Computed values

tetragonal VIrPt<sub>2</sub> (P4/mmm, No. 123) / r²SCAN with spin–orbit coupling / magnetic anisotropy constant 1.44 MJ/m³ / magnetic anisotropy energy 0.52 meV per magnetic atom / spin magnetisation 0.18 T
ScMn2B2 (I4/mmm) / r²SCAN with spin–orbit coupling / magnetic anisotropy constant 0.49 MJ/m³ / magnetic anisotropy energy 0.084 meV per magnetic atom
orthorhombic Fe<sub>2</sub>Rh<sub>3</sub>Ir<sub>3</sub> (Pmmm, No. 47) / r²SCAN with spin–orbit coupling / magnetic anisotropy constant 2.70 MJ/m³ / magnetic anisotropy energy 0.92 meV per magnetic atom
trigonal MnThBr<sub>6</sub> (P-31m, No. 162) / r²SCAN with spin–orbit coupling / magnetic anisotropy constant 0.029 MJ/m³ / magnetic anisotropy energy 0.050 meV per magnetic atom
orthorhombic NiPt<sub>2</sub> (Pnma, No. 62) / r²SCAN with spin–orbit coupling / magnetic anisotropy constant 1.47 MJ/m³ / magnetic anisotropy energy 0.39 meV per magnetic atom / magnetic anisotropy field 8.2 T / magnetic hardness parameter 3.01 / bound on the energy product 40 kJ/m³ / spin magnetisation 0.45 T
monoclinic FrFeS<sub>2</sub> (C2/c, No. 15) / r²SCAN with spin–orbit coupling / magnetic anisotropy constant 0.15 MJ/m³ / magnetic anisotropy energy 0.12 meV per magnetic atom
BaCrN3 (P21/m) / r²SCAN with spin–orbit coupling / magnetic anisotropy constant 0.068 MJ/m³ / magnetic anisotropy energy 0.032 meV per magnetic atom / spin magnetisation 0.16 T
rhombohedral TiCu<sub>9</sub>In<sub>2</sub> (R-3m, No. 166) / r²SCAN with spin–orbit coupling / magnetic anisotropy constant 0.013 MJ/m³ / magnetic anisotropy energy 0.014 meV per magnetic atom